Calculated properties

cubic Ag<sub>4</sub>Cu<sub>6</sub>F<sub>19</sub> (silver copper fluoride) [I23, #197]
functional: r²SCAN
total spin moment: 0.00 μB per formula unit

monoclinic intermetallic EuGa [C2/m, #12]
functional: HISS
remark: other calculations of this phase find no net moment
total spin moment: 7.09 μB per formula unit

K2ScRuO6 [Amm2]
functional: r²SCAN
remark: another spin order may be lower
total spin moment: 1.0 μB per formula unit

monoclinic intermetallic FePd<sub>8</sub>CuNi [Cm, #8]
functional: GGA-PBEsol
remark: another spin order may be lower
total spin moment: 6.28 μB per formula unit

cubic NaAu<sub>3</sub>MnTe<sub>4</sub> (sodium gold manganese telluride) [P-43m, #215]
functional: DFT-LDA
remark: another spin order may be lower
total spin moment: 3.11 μB per formula unit

trigonal Lu<sub>2</sub>SeO<sub>6</sub> [P321, #150]
functional: HSE
total spin moment: 0.00 μB per formula unit

cubic intermetallic Sc<sub>4</sub>PtGa<sub>3</sub> [Im-3m, #229]
functional: r²SCAN
total spin moment: 0.00 μB per formula unit

cubic Sc<sub>4</sub>Ge<sub>3</sub> (scandium germanide) [I-43d, #220]
functional: HSE
total spin moment: 0.00 μB per formula unit